## infinite-layer CuSrO₂
GW (G0W0@HSE06) results
Z factor at the valence band edge: 0.77
quasiparticle residue at the bottom of the conduction band: 0.84